Calculated properties

[r²SCAN] ordered Ga0.2Al0.8P (Imm2, no. 44), small electron polaron (remark: no self-trapped carrier was found): trapping energy = 0.00 eV
[r²SCAN+rVV10] lanthanum selenide LaSe2 (P21/c, no. 14), small electron polaron (remark: no self-trapped carrier was found): trapping energy = 0.00 eV
[r²SCAN] CuGa2AsS2 (I-4m2, no. 119), small hole polaron (remark: no self-trapped carrier was found): trapping energy = 0.00 eV
[r²SCAN] AlSiO3 (P-31m, no. 162), small hole polaron: trapping energy = 0.67 eV, level above valence band = 2.28 eV, distortion energy = 1.61 eV, hopping barrier = 0.67 eV
[r²SCAN] terbium platinum antimonide TbPtSb (F-43m, no. 216), small electron polaron (remark: no self-trapped carrier was found): trapping energy = 0.00 eV
[r²SCAN] strontium tin oxide Sr6SnO8 (Fm-3m, no. 225), small electron polaron (remark: no self-trapped carrier was found): trapping energy = 0.00 eV
[r²SCAN] sodium erbium sulfide NaErS2 (R-3m, no. 166), small hole polaron (remark: no self-trapped carrier was found): trapping energy = 0.00 eV
[r²SCAN+rVV10] Rb5LiO2Te (P4/mmm, no. 123), small electron polaron (remark: no self-trapped carrier was found): trapping energy = 0.00 eV
[r²SCAN+rVV10] C14H6K2O18Tb2 (P-1, no. 2), small hole polaron: trapping energy = 0.53 eV, level above valence band = 1.35 eV, distortion energy = 0.82 eV
[r²SCAN+rVV10] α-SnSe (Pnma), self-trapped hole (remark: no self-trapped carrier was found): trapping energy = 0.00 eV
[r²SCAN] Sr3B6O11F2 (P21, no. 4), small electron polaron (remark: the carrier may be free): trapping energy = 1.57 eV, level below conduction band = 4.61 eV, distortion energy = 3.04 eV
[r²SCAN] SbO(AsO4) (P212121, no. 19), small hole polaron: trapping energy = 0.86 eV, level above valence band = 2.06 eV, distortion energy = 1.20 eV
[r²SCAN] copper indium gallium selenide Cu3In2GaSe6 (C2, no. 5), small hole polaron (remark: no self-trapped carrier was found): trapping energy = 0.00 eV
[r²SCAN] Ga(IO3)3 (P63, no. 173), small electron polaron: trapping energy = 0.92 eV, level below conduction band = 2.51 eV, distortion energy = 1.59 eV
[r²SCAN] orthorhombic Lu2Mo3O12, small electron polaron: trapping energy = 0.71 eV, level below conduction band = 1.82 eV, distortion energy = 1.11 eV, hopping barrier = 0.23 eV
[r²SCAN] scheelite-type BaMoO4, small electron polaron: trapping energy = 0.88 eV, level below conduction band = 1.95 eV, distortion energy = 1.07 eV, hopping barrier = 0.38 eV
[r²SCAN] iridium fluoride IrF3 (R-3c, no. 167), small hole polaron (remark: no self-trapped carrier was found): trapping energy = 0.00 eV
[r²SCAN] ZnTa2O6 (P42/mnm), self-trapped hole: trapping energy = 0.40 eV, level above valence band = 1.66 eV, distortion energy = 1.26 eV, hopping barrier = 0.14 eV
[r²SCAN] Mg-Ti-Ir-Al compound MgTiIrAl (F-43m, no. 216), small electron polaron (remark: no self-trapped carrier was found): trapping energy = 0.00 eV
[r²SCAN+rVV10] magnesium cadmium zinc telluride MgCd2ZnTe4 (I-4, no. 82), small hole polaron (remark: no self-trapped carrier was found): trapping energy = 0.00 eV
[r²SCAN] ScVO4 (Cmcm), self-trapped hole: trapping energy = 0.45 eV, level above valence band = 1.45 eV, distortion energy = 1.00 eV
[r²SCAN] BaZnTe2O7 (Ama2, no. 40), small electron polaron: trapping energy = 0.60 eV, level below conduction band = 1.97 eV, distortion energy = 1.37 eV, hopping barrier = 0.29 eV
[r²SCAN] ordered Mg0.8Cd0.2S (I-4m2, no. 119), small electron polaron (remark: no self-trapped carrier was found): trapping energy = 0.00 eV
[r²SCAN] rhombohedral YOF (R-3m, no. 166), small electron polaron (remark: the carrier may be free): trapping energy = 0.66 eV, level below conduction band = 1.89 eV, distortion energy = 1.23 eV, hopping barrier = 0.66 eV
[r²SCAN] monoclinic ZnAs2, small electron polaron (remark: no self-trapped carrier was found): trapping energy = 0.00 eV
[r²SCAN+rVV10] sodium lithium copper bromide NaLi2CuBr4 (I-42m, no. 121), small hole polaron: trapping energy = 0.38 eV, level above valence band = 0.81 eV, distortion energy = 0.43 eV
[r²SCAN] cadmium tin fluoride CdSnF6 (R-3, no. 148), small hole polaron: trapping energy = 1.47 eV, level above valence band = 3.75 eV, distortion energy = 2.28 eV
[r²SCAN+rVV10] radium strontium selenide Ra2SrSe3 (P-3m1, no. 164), small hole polaron: trapping energy = 0.05 eV, level above valence band = 0.50 eV, distortion energy = 0.45 eV
[r²SCAN] olivine-type Mg2SiS4, small hole polaron: trapping energy = 0.09 eV, level above valence band = 0.79 eV, distortion energy = 0.70 eV
[r²SCAN] Bi(BF4)3 (P63/m), self-trapped electron: trapping energy = 2.22 eV, level below conduction band = 4.55 eV, distortion energy = 2.33 eV
[r²SCAN] SbO2F (Cc, no. 9), small electron polaron (remark: no self-trapped carrier was found): trapping energy = 0.00 eV
[r²SCAN] RbZn2(HPO4)(PO4) (P-1, no. 2), small hole polaron: trapping energy = 0.84 eV, level above valence band = 2.28 eV, distortion energy = 1.44 eV